First-principles data

| Formula | Symmetry | Functional | Isochoric heat capacity (50 K) [J/(mol K)] | Isochoric heat capacity (100 K) [J/(mol K)] | Isochoric heat capacity (200 K) [J/(mol K)] | Isochoric heat capacity (298 K) [J/(mol K)] | Isochoric heat capacity (600 K) [J/(mol K)] | Isochoric heat capacity (1000 K) [J/(mol K)] |
|---|---|---|---|---|---|---|---|---|
| CsHgAsS3 | P2_1/c | r2SCAN+rVV10 | 66.6 | 100.2 | 129.6 | 139.8 | 147.0 | 148.8 |
| La2ZnVO6 | P2_1/c | r2SCAN+U | 36 | 94 | 169 | 204 | 236 | 244 |
| CuPt-ordered Ga0.5Al0.5As | - | r²SCAN | 11.6 | 26.0 | 40.4 | 45.0 | 48.6 | 49.4 |
| BiSiTe3 | P-31m | r2SCAN+rVV10 | 64.0 | 92.5 | 111.5 | 118.0 | 123.0 | 124.0 |